Simulation summary

Na3Ta2NbO9 (space group P-3m1); DFT-PBE; cell volume V (Z = 1): 188.9 Å³
Ni3In2Ge (space group P6/mmm, #191); SCAN+rVV10; unit cell volume: 94.13 Å³; number of formula units Z: 1
Ti4MoWAl6 (space group C2/m, #12); DFT-r2SCAN; cell volume: 374.6 Å³; number of formula units Z: 2
Si6SnC2Ge3 (space group Fmm2, #42); DFT-PBEsol; unit cell volume: 886.5 Å³; number of atoms in the cell: 48
stannite Cu2ZnGeS4 (space group I-42m); DFT-r2SCAN; unit cell volume: 296.1 Å³; number of formula units Z: 2
Nd2Co2SiC (space group Immm, #71); DFT-r2SCAN; volume of the conventional unit cell (12 atoms): 212.9 Å³
ZnCo2Ga (space group Fm-3m, #225); rev-vdW-DF2; unit cell volume (Z = 4): 186.8 Å³; volume per atom: 11.67 Å³
famatinite-type Cu3AsSe4; DFT-r2SCAN; unit cell volume (Z = 2): 342.2 Å³; volume per atom: 21.39 Å³